First-principles data

CsHgCl$_2$ in No. 139 by r2SCAN+rVV10 → E$_{hull}$ 49 meV atom⁻¹, cohesive energy per atom 2.53 eV/atom, total density of states (TDOS) at E$_F$ 0.006 per eV per atom, Sommerfeld constant without mass enhancement 0.060 mJ/(mol K²), D$_{calc}$ 5.21 g/cm³, formation energy with SOC -1.484 eV/atom
Ti$_6$RuAl in No. 12 by r²SCAN → E$_{hull}$ 70 meV atom⁻¹, cohesive energy per atom 5.04 eV/atom, total density of states (TDOS) at E$_F$ 0.92 per eV per atom, Sommerfeld constant without mass enhancement 17.44 mJ/(mol K²), D$_{calc}$ 5.32 g/cm³
ScPd$_8$Cu$_2$ in No. 12 by r²SCAN → E$_{hull}$ 24 meV atom⁻¹, cohesive energy per atom 4.41 eV/atom, total density of states (TDOS) at E$_F$ 0.61 per eV per atom, Sommerfeld constant without mass enhancement 15.9 mJ/(mol K²), D$_{calc}$ 10.53 g/cm³
SrCa7Mn7CrO21 in P1 by r2SCAN+U → E$_{hull}$ 92 meV atom⁻¹, total density of states (TDOS) at E$_F$ 0.11 per eV per atom, Sommerfeld constant without mass enhancement 9.2 mJ/(mol K²), D$_{calc}$ 4.27 g/cm³